When monoclinic Ca2NiWO6 (space group No. 14) is calculated with DFT (PBE), the unit-cell volume is 233.8 Å³, the number of formula units Z is 2 and the volume per atom is 11.69 Å³.

We ran r2SCAN meta-GGA on tetragonal FeGe (iron monogermanide) (space group No. 123) and found that its unit-cell volume is 25.30 Å³ and its number of formula units Z is 1.

When hexagonal BiI3 (bismuth(III) iodide) (space group No. 193) is calculated with r2SCAN+rVV10, the unit-cell volume (8 atoms) is 353.3 Å³.

We ran DFT (PBEsol) on ZnGeO3 (space group C2/m) and found that its unit-cell volume is 209.8 Å³, its number of formula units Z is 4 and its volume per atom is 10.49 Å³.

We ran DFT (PBEsol) on rock-salt calcium monosulfide (space group No. 225) and found that its unit-cell volume is 179.6 Å³ and its number of formula units Z is 4.

We ran r2SCAN meta-GGA on FeSi-type PtAl and found that its unit-cell volume is 116.1 Å³ and its number of atoms in the cell is 8.

When triclinic BaRh2F12 (space group No. 2) is calculated with DFT-LDA, the unit-cell volume (15 atoms) is 182.9 Å³.

We ran DFT (PBEsol) on monoclinic Lu3CuAg2O6 (space group No. 12) and found that its unit-cell volume (Z = 2) is 360.3 Å³.

When SrNiTeO6 (space group P312) is calculated with r2SCAN+U+rVV10, the unit-cell volume (Z = 1) is 117.4 Å³.

When rhombohedral ScBiFe2O6 (space group No. 146) is calculated with PET-OMat-S (machine-learned potential), the unit-cell volume (hexagonal axes, 30 atoms) is 362.9 Å³.

When cubic Cd3ZnSe4 (space group No. 215) is calculated with PET-MAD-S 1.6 (machine-learned potential), the unit-cell volume is 217.3 Å³ and the number of atoms in the cell is 8.

We ran HSE06 hybrid DFT on orthorhombic Fe3PdB2 (space group No. 42) and found that its unit-cell volume (24 atoms) is 244.0 Å³ and its volume per atom is 10.17 Å³.